| Formula | Symmetry | Case | Functional | Result |
|---|---|---|---|---|
| Co4Ag | R-3m | - | MACE-MPA-0 (machine-learned potential) | bulk modulus K 158 GPa |
| Au2YLaGe2 | P3m1, No. 156 | - | r2SCAN meta-GGA | imaginary part of the interband dielectric function at 0.5 eV 8.5; imaginary part of the interband dielectric function at 0.75 eV 6.9; imaginary part of the interband dielectric function at 1 eV 12; imaginary part of the interband dielectric function at 1.25 eV 23; imaginary part of the interband dielectric function at 1.5 eV 39; imaginary part of the interband dielectric function at 2 eV 28 |
| AuNi2Sc | P4/mmm, No. 123 | - | r2SCAN meta-GGA | modulus of elasticity in shear 72.9 GPa; Young's modulus 190 GPa; Poisson ratio 0.30; ρ 10.6 g/cm^3; modulus of hydrostatic compression 161 GPa; A^U 0.26 |
| Ga5Zn2Sc4 | P2/m, No. 10 | - | r2SCAN meta-GGA | smallest zinc–zinc separation d_min 2.46 angstrom; nearest-neighbour Zn–Ga distance 2.58 angstrom; smallest gallium–gallium separation d_min 2.68 angstrom; nearest-neighbour Sc–Zn distance 2.84 angstrom |
| pyrochlore Ru2Pr2O7 | - | - | r2SCAN meta-GGA | θ_CW without 4f moments -504 K |
| SnTaTi | I4/mmm, No. 139 | - | r2SCAN meta-GGA | intensity reflection coefficient at 450 nm 43 %; intensity reflection coefficient at 550 nm 46 %; intensity reflection coefficient at 633 nm 50 %; intensity reflection coefficient at 650 nm 51 % |
| AuOF | R-3 | electrons | HSE06 with spin–orbit coupling | largest ratio of power factor to scattering time at 300 K 8.5 ×10¹⁰ W/(m K² s); largest ratio of power factor to scattering time at 600 K 13 ×10¹⁰ W/(m K² s); largest ratio of power factor to scattering time at 900 K 15 ×10¹⁰ W/(m K² s) |
| La2HfN | Immm | - | GGA-PBEsol | wavenumber of the lowest-lying optical phonon at the Brillouin zone centre (negative if imaginary) 99.87 cm-1 |
| CdHg2S3 | Cc, No. 9 | - | HSE06 hybrid DFT | computed E_g^dir 0.95 eV; computed E_g (with SOC) 0.94 eV; computed minimum direct band gap with spin-orbit coupling 0.94 eV |
| MnGe2Br6 | C2/m, No. 12 | - | r²SCAN+U+rVV10 | effective mass of holes at 14° to the bc-plane normal 0.72 m₀; hole eff. mass (b direction) 1.7 m₀; valence-band hole effective mass at an angle of 14° to c 2.9 m₀ |
| GaV6As | Pm-3, No. 200 | - | r2SCAN meta-GGA | real part of the dielectric function at 633 nm 1.4; imaginary part of the dielectric function at 633 nm 32 |
| Chevrel-phase Mo6TbS8 | - | - | r2SCAN meta-GGA | volume per atom 18.2 Å³/atom |
| diyttrium carbide (10-14)/V3Ge (100) | - | - | r²SCAN+rVV10 | work of separation W_sep 2.61 J m⁻²; shortest nearest-neighbour distance across the interface 1.89 angstrom; work function difference (Y2C minus V3Ge) -0.862 eV |
| BiPbCsI6 | P312, No. 149 | - | r²SCAN+rVV10 | volume per atom 50.6 Å³/atom |
| LuMoO4Br | P-1 | -0.8% uniaxial strain along [001] | r2SCAN meta-GGA | computed band-gap energy 2.17 eV |
| C7H11ClN2OS | C2, No. 5 | - | r²SCAN+rVV10 | nearest-neighbour H–O distance 0.98 angstrom; nearest-neighbour C–H distance 1.08 angstrom; nearest-neighbour C–N distance 1.34 angstrom; nearest-neighbour C–S distance 1.72 angstrom; nearest-neighbour H–Cl distance 2.06 angstrom |